Computed values

Ru2Pd2GeSi3 (space group #6) | PBEsol | volume of the conventional unit cell: 113.6 Å³ | number of formula units Z: 1
Rb2LiInBr6 (space group #225) | r²SCAN+rVV10 | volume of the conventional unit cell (Z = 4): 1224 Å³
ordered Bi2Se2.5S0.5 (space group #12) | r²SCAN+rVV10 | volume of the conventional unit cell (40 atoms): 1184 Å³
SrSnZr2O6 (space group #123) | PBE | volume of the conventional unit cell: 145.5 Å³ | number of atoms in the cell: 10 | volume per atom: 14.55 Å³
Heusler MnCo2Si | LDA | volume of the conventional unit cell (Z = 4): 167.6 Å³ | volume per atom: 10.48 Å³
W6O15N (space group #51) | r2SCAN | volume of the conventional unit cell: 555.7 Å³ | number of atoms in the cell: 44
NbNi2 (space group P6/mmm) | r2SCAN | volume of the conventional unit cell: 38.52 Å³ | number of formula units Z: 1 | volume per atom: 12.84 Å³
MnRu4Si3 (space group #139) | MACE-MPA-0 (machine-learned potential) | volume of the conventional unit cell (16 atoms): 204.9 Å³
ZnYAlSeTe3 (space group #1) | MACE-MPA-0 (machine-learned potential) | volume of the conventional unit cell: 220.4 Å³ | number of formula units Z: 1
TiWAl6 (space group #12) | PBEsol | volume of the conventional unit cell (16 atoms): 241.3 Å³
Nb4MnRu5 (space group C2/m) | r2SCAN | volume of the conventional unit cell (Z = 2): 308.0 Å³
ScPt3Ge (space group #99) | PBEsol+U | volume of the conventional unit cell (5 atoms): 89.22 Å³
Nb4Li3 (space group #191) | MACE-MPA-0 (machine-learned potential) | volume of the conventional unit cell (7 atoms): 112.9 Å³ | volume per atom: 16.13 Å³
PdV2O6 (space group #2) | r²SCAN+U+rVV10 | volume of the conventional unit cell (Z = 2): 249.3 Å³
GeSiO4 (space group #150) | r2SCAN | volume of the conventional unit cell: 200.5 Å³ | number of formula units Z: 2
Sc6C2PSe3 (space group C2/m) | r2SCAN | volume of the conventional unit cell (24 atoms): 418.6 Å³
CaSnSiS4 (space group #62) | r²SCAN+rVV10 | volume of the conventional unit cell: 701.1 Å³ | number of formula units Z: 4
Ga3AlO6 (space group Cm) | GFN1-xTB (tight binding) | volume of the conventional unit cell: 222.2 Å³ | number of formula units Z: 2
Cu6Hf2TaAs6 (space group #162) | optPBE-vdW | volume of the conventional unit cell (Z = 1): 260.6 Å³
LuSc2N3 (space group #164) | PBEsol | volume of the conventional unit cell (6 atoms): 70.69 Å³ | volume per atom: 11.78 Å³
SrMgTi2SnO8 (space group #8) | MACE-MPA-0 (machine-learned potential) | volume of the conventional unit cell: 340.3 Å³ | number of formula units Z: 2
TmNiSb (space group F-43m) | PET-OMat-S (machine-learned potential) | volume of the conventional unit cell: 248.8 Å³ | number of atoms in the cell: 12
GaAl2AsSb2 (space group #119) | HSE06 | volume of the conventional unit cell (12 atoms): 323.5 Å³ | volume per atom: 26.96 Å³
SmTi4N6 (space group #63) | r2SCAN | volume of the conventional unit cell: 470.4 Å³ | number of formula units Z: 4